We ran HSEsol on RbBa2Br5 [P21/c] and found that its calculated min. direct gap is 5.54 eV, its ρ_calc is 4.43 g/cm³ and its energy above the convex hull of competing phases is -2 meV atom⁻¹.

When Ru4GeSi3 [R3] is calculated with LDA, the heat of formation is -0.6 eV per atom.

We ran PBEsol on L10 PtZn [P4/mmm] and found that its electronic DOS in a window of about ±0.2 eV centered on the Fermi energy is 0.215 states/eV per atom and its average Fermi velocity is 11.38 10⁵ m/s.

We ran MACE-MPA-0 (machine-learned potential) on MgCN2 (magnesium cyanamide) [R-3m] (ε_biax = +2.4% in the (0001) plane) and found that its volume per atom is 12 Å^3/atom.

We ran r²SCAN+D4 on Si3OCl4 [P21/m] and found that its volume per atom is 26 Å^3/atom.

When anti-La2O3-type magnesium nitride is calculated with r²SCAN, the ρ_calc is 2.91 g/cm³. Experiment gives Mg3N2 (body-centred cubic, Ia-3) a density of 2.71 g/cm³.

We ran PBEsol, harmonic on Rb3Cu3Sb2 [R-3m] (element: Cu) and found that its lowest optical phonon frequency at Γ (PBEsol, negative if imaginary) is -48 1/cm, its highest Γ-point phonon frequency without LO-TO splitting (PBEsol) is 251 1/cm, its minimum phonon wavenumber over wave vectors that double the unit cell (DFT-PBEsol, negative when imaginary) is -49 1/cm, its largest imaginary phonon frequency from PBEsol (shown as negative, 0 if none) is -49 1/cm and its maximum phonon frequency (PBEsol) is 254 1/cm.

We ran r²SCAN+rVV10 on SrPbSeS [R3m] and found that its volume per atom is 28 Å^3/atom.

When L12 trinickel silicide is calculated with the RPA on formation and cohesion (on PBEsol's orbitals), the RPA formation energy is -0.40 eV per atom. In experiments on it, the formation enthalpy is -35.5 kcal/mol (298 K).

We ran PBE on Te (tellurium) [I4/mcm] and found that its ρ_calc is 5.42 g/cm³, its energy above the convex hull of competing phases is 114 meV atom⁻¹, its cohesive energy is 2.30 eV per atom and its total density of states (TDOS) at EF is 0.31 per eV per atom. In the lab, Te (P3121) shows a density of 6.1 g/cm³ and a cohesive energy of 199 kJ/mol (standard atomisation enthalpy).

When Sr2InCl3F2 [I4/mmm] is calculated with r²SCAN, the ρ_calc is 3.65 g/cm³, the energy above the convex hull of competing phases is 95 meV atom⁻¹ and the cohesive energy is 4.31 eV per atom.

We ran r²SCAN on Cs5MnO4 [P-1] and found that its ρ_calc is 4.53 g/cm³ and its cohesive energy is 3.25 eV per atom.

When MnV3O4 [I4/mmm] (double counting: following, kelvin: 600) is calculated with PBEsol+DMFT at 600 K, paramagnetic, the DMFT-calculated electronic gap of the paramagnet is 2.8 eV, the largest PM-state long-lived site magnetic moment along one axis calculated with DMFT is 4.8 Bohr magnetons and the max. local √⟨m_z²⟩ (DMFT) is 4.84 Bohr magnetons.

We ran r²SCAN on KTl2Bi [Fm-3m] and found that its heat of formation is -0.2 eV per atom.

We ran r²SCAN on SrAlSi [P-6m2] and found that its ρ_calc is 3.18 g/cm³, its energy above the convex hull of competing phases is -36 meV atom⁻¹ and its total density of states (TDOS) at EF is 0.38 per eV per atom.

When ZrCuSn [P63mc] is calculated with r²SCAN, the incompressibility is 112 GPa.

When SrZnSn2O6 [P-31m] is calculated with HSE06, the total magnetic moment per atom is 0.0 μB/atom.

We ran G0W0 with spin-orbit coupling on Y(CO3)(OH) [Fdd2] and found that its calculated band gap is 8.5 eV.

When delafossite copper aluminum oxide [R-3m] (+1% (0001) biaxial strain, out-of-plane dimension fixed) is calculated with PET-OMAD-S (machine-learned potential), the lowest ω_opt(Γ) (< 0 if imaginary) is 144.7 1/cm.

We ran r²SCAN with spin-orbit coupling, self-consistent on Hf2MnFe3 [P63/mmc] and found that its K (self-consistent r2SCAN+SOC) is 1.22 MJ/m³ and its self-consistent r2SCAN magnetic anisotropy energy per magnetic atom is 0.111 meV.

When SrBi [P63/mmc] is calculated with r²SCAN, the lowest plasma energy ħω_p over all polarisations is 1.20 eV, the solar absorption efficiency of a flat surface is 57 %, the plasmonic FOM (−Re ε/Im ε) at 555 nm is 0.00, the reflectance at 555 nm is 38 % and the 555 nm reflectivity contrast between light polarizations is 29 points.

When Fe5Ti3O12 [P1] (transition: Curie) is calculated with r²SCAN+U fit to orders, Monte Carlo, the Curie temperature from exchange parameters fitted to energies of magnetic configurations is 267 K.

We ran r²SCAN on TlCuMnS2 [P4/nmm] and found that its largest atomic magnetic moment is 3.81 Bohr magnetons, its saturation magnetization is 0.00 T, its magnitude of the spin polarisation P at the Fermi energy is 0.0 % and its E(lowest non-FM order) − E(FM) is -476 meV per magnetic atom.

When a (111) slab of gamma′-TaCo3 (6.2 Å thick) is calculated with PBEsol, the work function is 5.1 eV.

We ran HSE06 on Tl2TiF6 [Fm-3m] and found that its calculated min. direct gap is 5.16 eV.

We ran r²SCAN+D3(BJ) on a two-dimensional crystal of Sb4S3Se3 [P2/m] (3 ML) and found that its cleavage energy is 0.3 J m-2.

When Mn3Zn [P4/mmm] is calculated with r²SCAN, the largest atomic magnetic moment is 3.81 Bohr magnetons, the saturation magnetization is 0.78 T, the magnitude of the spin polarisation P at the Fermi energy is 34 % and the E(lowest non-FM order) − E(FM) is -115 meV per magnetic atom.

We ran Boltzmann equation in r²SCAN on Na5LaW4O16 [I41/a] (temperature: 300) and found that its lattice thermal conductivity anisotropy ratio κ_max/κ_min at 300 K (BTE, r2SCAN) is 1.19, its r2SCAN average phonon linewidth-to-frequency ratio at 300 K is 6.3 % and its relative coherence contribution to the lattice thermal conductivity at 300 K (r2SCAN) is 62 %.

We ran PBEsol on MoRu3 [P-6m2] and found that its volume per atom is 14 Å^3/atom.

When HfZr2TiN4 [P4/mmm] is calculated with PBEsol, the electronic DOS in a window of about ±0.2 eV centered on the Fermi energy is 0.378 states/eV per atom, the GH is 170.2 GPa, the modulus of elasticity (Hill average) is 423.7 GPa, the stiffness matrix element C11 is 616.8 GPa, the stiffness matrix element C12 is 106.7 GPa and the stiffness matrix element C13 is 106.6 GPa.

When Pt6SbAs [P4/nmm] (2:2 superlattice) is calculated with PET-OMat-S (machine-learned potential), the heat of formation is -0.1 eV per atom.

We ran PBE on LaAg2 [Imma] and found that its G is 15.1 GPa and its elastic modulus (E) is 42 GPa.